DFT results

- ordered LiTlS$_{0.5}$TeSe$_{0.5}$ [C2]: DFT-r2SCAN cell volume per atom 30 Å^3/atom